{"formula": "orthorhombic Br₂CdH₂S", "sg": "Cmc2₁", "xc": "r²SCAN+rVV10", "E_above_hull [meV per atom]": 39, "cohesive energy per atom [eV/atom]": 2.58, "mass density [g/cm3]": 3.96}
{"formula": "tetragonal Ag₅Ca₄Mg", "sg": "P4/mmm", "xc": "r²SCAN", "remark": "metallic, and in good metals electrons carry most of the heat", "B/G ratio": 2.39, "longitudinal wave speed cL [km/s]": 3.68, "transverse acoustic velocity [km/s]": 1.91, "Debye sound velocity vD [km/s]": 2.13, "Debye temperature θD [K]": 221, "minimum lattice thermal conductivity [W/m-K]": 0.51}
{"formula": "orthorhombic ordered BaFe₂As₀.₅P₁.₅", "sg": "Amm2", "xc": "r²SCAN", "N_5d(EF) of Ba in states/(eV·Ba atom)": 0.11, "N_3d(EF) of Fe in states/(eV·Fe atom)": 0.15, "N_4s(EF) of As in states/(eV·As atom)": 0.006, "N_4p(EF) of As in states/(eV·As atom)": 0.048, "N_3p(EF) of P in states/(eV·P atom)": 0.046}
{"formula": "triclinic Ba₅Hf₂N₆", "sg": "P1̄", "xc": "r²SCAN", "11 component of the elastic stiffness tensor in Voigt notation [GPa]": 108, "12 component of the elastic stiffness tensor in Voigt notation [GPa]": 39.6, "13 component of the elastic stiffness tensor in Voigt notation [GPa]": 41.2, "22 component of the elastic stiffness tensor in Voigt notation [GPa]": 118, "23 component of the elastic stiffness tensor in Voigt notation [GPa]": 42.3, "33 component of the elastic stiffness tensor in Voigt notation [GPa]": 91.4}